Computed values

r2SCAN run on α-quartz SiO2 (P3221, trigonal), C at the O position adjacent to an O vacancy defect (remark: C_O–v_O(+1) has rearranged away from the named sites) finished: binding energy (positive if they attract) (C_O(+1) + v_O(0) → C_O–v_O(+1)) = 3.18 eV
HSE06 run on rutile TiO2, Ga at the Ti position adjacent to Mg at the Ti position (remark: sensitive to the host's soft mode) finished: binding energy (positive if they attract) (Ga_Ti(-1) + Mg_Ti(-2) → Ga_Ti–Mg_Ti(-3)) = 0.07 eV
HSE06 run on wurtzite AlN (P63mc, hexagonal), Hf at the Al position adjacent to a N vacancy defect finished: binding energy (positive if they attract) (Hf_Al(+1) + v_N(+2) → Hf_Al–v_N(+3)) = -0.83 eV, binding energy (positive if they attract) (Hf_Al(+1) + v_N(+1) → Hf_Al–v_N(+2)) = -0.36 eV, binding energy (positive if they attract) (Hf_Al(+1) + v_N(0) → Hf_Al–v_N(+1)) = 1.06 eV, binding energy (positive if they attract) (Hf_Al(+1) + v_N(-1) → Hf_Al–v_N(0)) = 2.50 eV, binding energy (positive if they attract) (Hf_Al(0) + v_N(-1) → Hf_Al–v_N(-1)) = 3.15 eV, binding energy (positive if they attract) (Hf_Al(0) + v_N(-2) → Hf_Al–v_N(-2)) = 3.67 eV
HSE06 run on ferroelectric orthorhombic HfO2, La at the Hf position adjacent to Ta at the Hf position (remark: some electrons of La_Hf–Ta_Hf(-6) may be the host's own; La_Hf–Ta_Hf(-6) may not be converged; some electrons of Ta_Hf(-5) may be the host's own; Ta_Hf(-5) may not be converged) finished: binding energy (positive if they attract) (Fermi level at the conduction band's bottom) = -0.28 eV